DFT results

Compound; Space group; Case; Theory; Remark; Result
C9H5CrNO4; P21/c; H vacancy, site 4e at 0.47 0.16 0.99, in equilibrium with the phases into which the crystal would decompose; r²SCAN+rVV10 with HSE06 band edges; -; formation energy with the Fermi level at midgap 1.46 eV
MgBeSn2As4; I-4; -; strained cells' stresses (r²SCAN+rVV10); -; longitudinal (P-wave) modulus fed into AMSET 106 GPa
ScCuIn2; Cmcm; -; r2SCAN; -; "partial DOS of Sc 3d states at EF per eV and Sc atom 0.98; partial DOS of Cu 3d states at EF per eV and Cu atom 0.10; partial DOS of In 5s states at EF per eV and In atom 0.065; partial DOS of In 5p states at EF per eV and In atom 0.23"
La2Cu3Ga; Imm2; -; r2SCAN; -; "imaginary dielectric function ε2 (interband only) at 0.5 eV 109; imaginary dielectric function ε2 (interband only) at 0.75 eV 70; imaginary dielectric function ε2 (interband only) at 1 eV 46; imaginary dielectric function ε2 (interband only) at 1.25 eV 27; imaginary dielectric function ε2 (interband only) at 1.5 eV 19; imaginary dielectric function ε2 (interband only) at 2 eV 13"
Sr2MnSO6; Fm-3m; -; PBEsol; not the ground state; lowest optical phonon frequency at Γ (imaginary shown as negative) 80.26 cm⁻¹
Rh2NbIn; P4/mmm; -; r2SCAN; -; "real relative permittivity (n² − k²) at 633 nm -0.19; optical dielectric constant (imaginary part, 633 nm) 25"
K3AgH4; Imm2; -; r2SCAN; -; electron effective mass 0.74 mₑ
KNaNdNbO5; P4/nmm; -; r2SCAN; -; "maximum phonon wavenumber 850 cm⁻¹; highest zone-center longitudinal optical phonon frequency 850 cm⁻¹; average phonon frequency ⟨ω⟩ 309 cm⁻¹; Debye temperature from the mean phonon frequency 593 K; largest phonon DOS gap 52 cm⁻¹; zero-point energy correction 57.5 meV/atom"
MnFeF5; P21/c; -; r²SCAN+U; -; net magnetic moment μ 0.0 μ_B/atom
Ba2Au4In3Ga; P-4m2; -; r2SCAN; -; "number of electrons in occupied 5p states per In atom 2.4; EF-referenced center of mass of the occupied In 5p partial DOS -2.70 eV; number of electrons in occupied 4s states per Ga atom 1.5; EF-referenced center of mass of the occupied Ga 4s partial DOS -5.78 eV; number of electrons in occupied 4p states per Ga atom 2.4; EF-referenced center of mass of the occupied Ga 4p partial DOS -2.60 eV"
YPdGa4; Cmcm; -; r2SCAN; -; "EFG Vzz (Y) 4.59 ×10²¹ V/m²; asymmetry parameter η of the Y EFG tensor 0.33; EFG Vzz (Pd) 2.32 ×10²¹ V/m²; asymmetry parameter η of the Pd EFG tensor 0.58; abs(CQ) for Pd 37.0 MHz; frequency of the uppermost Pd NQR line 10.5 MHz"
BaCaMgP2; Cmc21; temperature: 600 K; r²SCAN+rVV10; -; "lattice thermal conductivity κL of an individual 100 nm crystallite along the a axis 1.6 W/m·K; lattice thermal conductivity κL of an individual 100 nm crystallite along the b axis 0.81 W/m·K; c-axis κph within one 100 nm crystallite 1.1 W/m·K"
TiNiP; Pnma; -; r2SCAN; -; electron-phonon resistivity at 300 K 86 μΩ·cm
C17H15N3O4S; P-1; -; r²SCAN+rVV10 shifted to the HSE06 gap; -; "refractive index at 589 nm in a direction 17° from the a axis 1.73; principal refractive index at 589 nm (axis inclined 54° to c) 1.88; principal refractive index at 589 nm (axis inclined 41° to c) 2.24"
Ba2IrZnO6; Fm-3m; F replacing O, 1 out of 18; PBEsol; "not the ground state; doubtful: the moment doesn't fit the electron count, so bands are partly filled on this k-mesh"; "density of electronic states g(E) within roughly 0.4 eV on either side of the Fermi level 0.379 states/eV per atom; degree of spin polarisation around EF -19.12 %; net spin magnetic moment per cell 7.89 μ_B; maximum atom-resolved spin moment 1.133 μ_B"
InCrF4; C2/m; temperature: 300 K; r²SCAN+U+rVV10; -; "ω at 50% κph accumulation (100 nm grains) 97 cm⁻¹; ω at 90% κph accumulation (100 nm grains) 482 cm⁻¹"